Compound  Symmetry  Method  Result
Co₄NiPtGa₆ intermetallic  I4/mmm, no. 139  DFT-PBEsol  volume of the unit cell (Z = 2) 290.4 Å³
RuLiZn₂ intermetallic  P4/mmm, no. 123  DFT-PBEsol  volume of the unit cell (4 atoms) 51.97 Å³
Mg4MoW3N8  Imm2  SevenNet-0 (machine-learned potential)  volume of the unit cell 316.5 Å³; number of formula units Z 2
cesium magnesium mercury telluride (Cs₂MgHg₂Te₄)  Ibam, no. 72  r²SCAN+rVV10  volume of the unit cell (36 atoms) 1360 Å³; volume per atom 37.78 Å³
ZrRu₇ intermetallic  Fm3̄m, no. 225  GFN1-xTB (tight binding)  volume of the unit cell (Z = 4) 507.6 Å³
HfGeSe  P4/nmm  r²SCAN+rVV10  volume of the unit cell 111.9 Å³; number of atoms in the cell 6; volume per atom 18.65 Å³
BiSb₃S₆  Cm, no. 8  PBE+D3  volume of the unit cell 499.2 Å³; number of atoms in the cell 20
ScZr3Ni2  Cmcm  DFT-r2SCAN  volume of the unit cell 439.4 Å³; number of atoms in the cell 24